Simulation summary

Q: What does r2SCAN+SOC give for BaSr3Pb2 [Pmc21]?
A: The valence spin splitting is 10 meV, the valence spin splitting coefficient α is 0.42 eV Å, the conduction spin splitting is 0.00 meV and the conduction spin splitting coefficient α is 0.23 eV Å.

Task: estimate the DFT-r2SCAN result for BiAlTeO<sub>6</sub> [No. 163].
Answer: density 6.81 g/cm³, energy above competing phases -12 meV/atom and cohesive energy 4.63 eV/atom